When Ca2ScTaO6 (P21/m) (at 300 K) is calculated with r2SCAN, the lattice contribution to the thermal conductivity is 4.2 W/(m K), the kL (no isotope scattering) is 4.2 W/(m K), the phonon thermal conductivity κph in grains of size 100 nm is 3.3 W/(m K), the lattice thermal diffusivity is 1.6 mm²/s, the ρc_v is 2.67 MJ/(m³ K) and the heat-capacity-weighted anharmonic phonon linewidth as a percentage of frequency is 2.3. We ran a switching path (energies and Berry phases in r2SCAN) on KTi2SbO6 (Pma2, #28) and found that its theoretical polarization switching field is 12.4 MV/cm. When Ba2GdBiO6 (C2/m) is calculated with r2SCAN, the Ba 5p orbital occupancy per atom is 5.9, the occupied Ba 5p band centre relative to the VBM is -10.60 eV, the Gd 5d orbital occupancy per atom is 1.4, the occupied Gd 5d band centre relative to the VBM is -2.15 eV, the Gd 4f orbital occupancy per atom is 7.1 and the occupied Gd 4f band centre relative to the VBM is -1.76 eV. When SrNi2F6 (P-31m, #162) is calculated with HSE06, the computed Eg (direct) is 6.34 eV. We ran r2SCAN+U+rVV10 on MoN2F5 (Immm, #71) and found that its magnetic moment per atom is 0.00 Bohr magnetons per atom. We ran r2SCAN on the Cl_i defect in Ni7PtSi8 (P-1, #2) (remark: with the framework broken) and found that its Eb of one added Cl atom is -4.31 eV. When the V_Sr defect in B1 strontium sulfide (in the growth that favours it most) is calculated with r2SCAN+rVV10 with HSE06 band edges, the E_f(q = -2, EF = E_VBM) is 4.97 eV. We ran r2SCAN on LuCuIn (P-62m, #189) and found that its (1/ρ)(dρ/dT) at 300 K is 0.35 % per K, its resistivity ρ at T = 77 K is 4.3 uOhm cm, its resistivity of a 8 nm nanowire along the most favorable of the three axes at 300 K is 15 uOhm cm, its current-weighted carrier mean free path ℓ (300 K) is 10 nm, its Drude scattering time τ at 300 K is 13 fs and its electronic contribution to the thermal conductivity at 300 K (Wiedemann–Franz law) is 34 W/(m K). When Bi6VO12 (R-3, #148) is calculated with r2SCAN (remark: metallic, and in good metals electrons carry most of the heat), the K/G is 3.34, the longitudinal wave velocity is 3.67 km/s, the transverse speed of sound is 1.70 km/s, the average sound velocity is 1.91 km/s, the characteristic Debye temperature Θ is 233 K and the κ_min is 0.66 W/(m K). When Ti6N5 (C2/m) is calculated with r2SCAN, the optical dielectric constant (real part, 633 nm) is -15 and the imaginary part of the relative permittivity at 633 nm is 21. When interstitial F at the C54-TiSi2(010)/Si(001) interface (1.35×10¹⁴ per cm²) is calculated with r2SCAN (remark: another sort of site lies lower; an idealized interface; this method failed its lab check), the n-SBH shift relative to the undoped interface is -0.08 eV. When B2 LuAu (Pm-3m, #221) is calculated with r2SCAN, the magnetic moment per atom is 0.00 Bohr magnetons per atom. When K3BiCd2O6 (C2/m, #12) is calculated with r2SCAN, the me* at 4° from a is 0.38 m_0, the effective electron mass in the b direction is 0.40 m_0 and the electron effective mass in a direction tilted 4 degrees from the perpendicular to the ab plane is 0.50 m_0. We ran HSE06+SOC on In0.5Ga0.5Sb/In0.375Al0.625As0.75Sb0.25 on GaSb(001) and found that its conduction-band edge of In0.375Al0.625As0.75Sb0.25 above that of In0.5Ga0.5Sb is 0.0118 eV, its valence-band edge of In0.5Ga0.5Sb above that of In0.375Al0.625As0.75Sb0.25 is 0.674 eV, its computed bandgap of In0.5Ga0.5Sb is 0.328 eV and its computed bandgap of In0.375Al0.625As0.75Sb0.25 is 1.01 eV. We ran PBEsol on Mn3Rh2Se8 (C2/m, #12) (remark: not the ground state) and found that its magnetic moment per atom is 0.83 Bohr magnetons per atom. We ran r2SCAN on CdZnS2 (P-4m2, #115) and found that its effective e33 along the optimum direction is 0.27 C/m², its largest longitudinal piezoelectric modulus d is 4.0 pC/N, its maximum shear piezoelectric coefficient d is 7.7 pC/N, its absolute hydrostatic piezoelectric constant dh is 0.0 pC/N, its maximum longitudinal g coefficient is 48.8 mV m/N and its largest squared thickness coupling factor is 0.8 %. We ran r2SCAN on KNa2RhH6 (P-3m1, #164) and found that its energy above the convex hull is 36 meV per atom, its cohesive energy is 2.63 eV atom⁻¹ and its D_calc is 2.01 g/cm^3. When Zr3Ti6CN2 (C2/m) is calculated with HSE06, the average volume per atom is 15.2 Å3/atom. When Dy2FeCo3 (R-3m, #166) is calculated with r2SCAN+DMFT at 600 K with a fixed double counting (remark: 4f levels left out), the light transmittance τv (metal film, thickness 10 nm, DMFT) is 20 %, the paramagnetic gap from the DMFT optics calculation is 0.0 eV, the ratio of DMFT to DFT optical spectral weight up to 0.5 eV is 107 %, the DMFT absorption coefficient at 5000 nm is 28.1 per μm, the reflectance at a wavelength of 5000 nm from dynamical mean-field theory is 84 % and the DMFT solar absorptance of a flat surface is 36.7 %. We ran PBEsol on SrPt2B2N (I4/mmm, #139) (at 5 GPa) and found that its min. optical phonon freq. at Γ (imag. as negative) is 97.74 cm^-1. We ran r2SCAN on Cu3VTe2S2 (Cmm2) (at 600 K) and found that its lattice contribution to the thermal conductivity is 3.5 W/(m K), its kL (no isotope scattering) is 3.5 W/(m K), its phonon thermal conductivity κph in grains of size 100 nm is 2.1 W/(m K), its lattice thermal diffusivity is 2.0 mm²/s, its ρc_v is 1.80 MJ/(m³ K) and its heat-capacity-weighted anharmonic phonon linewidth as a percentage of frequency is 5.0. We ran r2SCAN+rVV10 on AcBrClF (R3m, #160) (at 600 K) and found that its κ-weighted median phonon group velocity for transport along the most conductive direction is 1.9 km/s and its median phonon lifetime (heat-carrying modes, κ_max direction) is 2.9 ps. We ran r2SCAN on CuZn5 (Cm, #8) and found that its density of states at the Fermi level is 0.18 per eV per atom. When IrIn4S (Imma, #74) is calculated with r2SCAN, the unscreened free-electron (Drude) plasma energy is 3.39 eV, the lowest principal unscreened plasma frequency is 3.32 eV, the lowest plasmon energy is 13.24 eV, the αs (opaque sample) is 54 %, the T_vis of a 10 nm film is 28 % and the width of the photon-energy range with hyperbolic dispersion is 0.00 eV.